* AlB2-type TaB2 [P6/mmm], (10-11) surface: DFT (r2SCAN) r2SCAN-calculated oxygen adsorption energy ΔE_O -1.495 eV